| formula | symmetry | method | remark | result |
|---|---|---|---|---|
| WRhAl$_{2}$ | Cmmm, orthorhombic | MS-PBEl | - | unit cell volume (Z = 2) 114.8 Å³ |
| Hf$_{2}$TaCo$_{2}$ | Immm, orthorhombic | r²SCAN | - | unit cell volume 164.5 Å³; number of formula units Z 2; volume per atom 16.45 Å³ |
| MgCd$_{3}$OTe$_{3}$ | Pm, monoclinic | r²SCAN | - | unit cell volume 230.5 Å³; number of formula units Z 1 |
| Sc$_{4}$Ti$_{2}$C$_{4}$NBr | P$\bar{3}$m1, trigonal | r²SCAN | - | unit cell volume (Z = 1) 155.4 Å³ |
| Ta$_{5}$W$_{4}$Co | P4/mmm, tetragonal | r2SCAN+rVV10 | - | unit cell volume (Z = 1) 161.6 Å³ |
| Pt$_{3}$VC$_{32}$S$_{16}$F$_{48}$ | P$\bar{1}$, triclinic | r2SCAN+D4 | - | unit cell volume (Z = 1) 1439 Å³ |
| ZrAt2Br | Cmcm | r2SCAN+rVV10 | - | unit cell volume 603.0 Å³; number of atoms in the cell 16 |
| cobalt(II) chloride | P2$_{1}$/c, monoclinic | GGA-PBE | - | unit cell volume (Z = 4) 222.8 Å³ |
| Ni$_{2}$PdP | Cmcm, orthorhombic | r²SCAN | - | unit cell volume (Z = 4) 189.3 Å³ |
| 3C-silver | - | GGA-PBE | - | unit cell volume (4 atoms) 71.31 Å³ |
| Y$_{2}$Mn$_{6}$O$_{9}$ | C2/m, monoclinic | r²SCAN | - | unit cell volume (Z = 2) 426.4 Å³ |
| Li$_{2}$BaSi$_{6}$O$_{14}$ | P2, monoclinic | r²SCAN | - | unit cell volume (23 atoms) 314.6 Å³ |
| Sr$_{2}$Pd$_{2}$Ga$_{3}$ | C2/m, monoclinic | r²SCAN | - | unit cell volume 332.8 Å³; number of formula units Z 2 |
| Sn3PbSi2 | I-4m2 | GGA-PBEsol | doubtful: it relaxed to a cell whose proportions differ from the given one's by over 8% | unit cell volume (Z = 2) 363.4 Å³; volume per atom 30.29 Å³ |
| Ge$_{4}$Te$_{3}$S | R3m, rhombohedral | r2SCAN+rVV10 | - | unit cell volume (hexagonal axes) 625.0 Å³; number of formula units Z 3; volume per atom 26.04 Å³ |
| sodium chloride | R3m, rhombohedral | r²SCAN | - | unit cell volume (hexagonal axes, Z = 12) 697.2 Å³; volume per atom 29.05 Å³ |
| MnCo3 | Cmmm | MEAM (force field) | - | unit cell volume 90.04 Å³; number of atoms in the cell 8; volume per atom 11.25 Å³ |
| Cs$_{3}$UPu$_{2}$S$_{6}$ | C2/m, monoclinic | r2SCAN+rVV10 | - | unit cell volume 724.3 Å³; number of atoms in the cell 24 |
| In$_{2}$NAs | P$\bar{4}$m2, tetragonal | GGA-PBEsol | - | unit cell volume (Z = 1) 84.58 Å³ |
| GeBi$_{2}$Te$_{4}$ | R3m, rhombohedral | rVV10 | - | unit cell volume (hexagonal axes, Z = 3) 716.8 Å³ |
| AuSb$_{4}$ | Ccce, orthorhombic | revPBE+D3(BJ) | - | unit cell volume 515.9 Å³; number of atoms in the cell 20 |
| Sr$_{3}$TaN$_{3}$ | Cmcm, orthorhombic | r²SCAN | - | unit cell volume 564.8 Å³; number of atoms in the cell 28 |
| ordered Co$_{2}$Si$_{0.5}$Ge$_{0.5}$ | P4/mmm, tetragonal | HISS | doubtful: the cells may be in different spin or electronic states, so their differences needn't come from the stated change | unit cell volume 90.73 Å³; number of atoms in the cell 6 |
| ordered Mg$_{0.25}$Hg$_{0.75}$S$_{0.5}$Se$_{0.5}$ | Fmm2, orthorhombic | r²SCAN | - | unit cell volume 859.0 Å³; number of atoms in the cell 32; volume per atom 26.84 Å³ |
| In$_{2}$PbGeI$_{4}$Br$_{2}$ | Cm, monoclinic | r2SCAN+rVV10 | - | unit cell volume 742.4 Å³; number of atoms in the cell 20 |
| ordered BeSi$_{0.5}$Ge$_{0.5}$P$_{1.5}$Sb$_{0.5}$ | P1, triclinic | MACE-MPA-0 (machine-learned potential) | - | unit cell volume 152.0 Å³; number of atoms in the cell 8; volume per atom 19.00 Å³ |
| CuAgGa$_{4}$As$_{2}$Te$_{4}$ | C222, orthorhombic | HISS | - | unit cell volume 636.9 Å³; number of atoms in the cell 24; volume per atom 26.54 Å³ |
| CdGePb2O4 | I4mm | rVV10 | - | unit cell volume 889.5 Å³; number of atoms in the cell 48; volume per atom 18.53 Å³ |
| Nb2Zn | P4/nmm | HSE | - | unit cell volume 102.5 Å³; number of formula units Z 2 |
| antifluorite K2O | Fm-3m | HSE | - | unit cell volume 261.6 Å³; number of atoms in the cell 12; volume per atom 21.80 Å³ |
| TiAg$_{5}$ | P4/mmm, tetragonal | GGA-PBEsol | - | unit cell volume 99.43 Å³; number of formula units Z 1 |
| lead diselenide | Pbcn, orthorhombic | DFT-LDA | - | unit cell volume (12 atoms) 357.7 Å³ |